1. MnGaSn (space group I4mm, no. 107): PBEsol+DMFT (remark: not the ground state) electronic heat capacity coefficient 16.590 mJ/(mol K²)
2. HfTi2N4 (space group Cmcm, no. 63): r2SCAN meta-GGA ΔE_hull 27 meV/atom, crystal binding energy relative to isolated atoms 6.72 eV atom⁻¹, N(EF) 0.06 per eV per atom, band value of the electronic specific heat coefficient 0.91 mJ/(mol K²), mass density 7.62 g cm⁻³, spin-orbit-corrected formation energy per atom -1.734 eV atom⁻¹